Simulation summary

Q: What does r²SCAN give for La4CuAg3 (P4/mmm)?
A: The computed band gap is 0.00 eV.

Task: estimate the HSE06 result for HgIn4Sb4Te (Cm).
Answer: computed band gap 0.15 eV

Task: estimate the HSE06 result for BaCuAgSnS3Se (P1).
Answer: computed band gap 1.80 eV

Q: What does HSE06 give for BeCd3SeTe3 (Cm)?
A: The computed band gap is 1.64 eV.

Task: estimate the GW (G₀W₀@HSE06) result for NaAg3ZrSe4 (P-43m).
Answer: computed band gap 2.45 eV

Task: estimate the r²SCAN+D3(BJ) result for CH2N4 (P1) (at 4 GPa).
Answer: computed band gap 5.13 eV

Task: estimate the HSE06 result for SrAu6Ge (R-3m).
Answer: computed band gap 0.00 eV

Task: estimate the HSE06 result for ZnInAlTe3Se (P1).
Answer: computed band gap 2.04 eV

Q: What does M06-SX give for SnSi3 (P-6m2) (+1% uniaxial strain along [0001])?
A: The computed band gap is 0.00 eV.

Q: What does HSE06 give for HfTiNi2Sn2 (Pm)?
A: The computed band gap is 0.53 eV.

Q: What does HSE06 give for Cs2ZnF4 (I4/mmm) (on the lattice of Fr2ZnF4)?
A: The computed band gap is 6.58 eV.

Q: What does vdW-DF-C09 give for AuIn2 (P4/nmm)?
A: The computed band gap is 0.00 eV.
Experiment gives AuIn2 (Fm-3m) a band gap of 0 eV (a metal, no gap).